crystal  symmetry  method  cell volume (hexagonal axes) [Å³]  number of formula units Z  volume per atom [Å³]
HgZn4Se2Te3  R3m  DFT-HSE06  832.6  3  27.75